First-principles data

We ran r2SCAN on VMo2B4 (space group Immm) and found that its formation enthalpy is -0.61 eV atom⁻¹.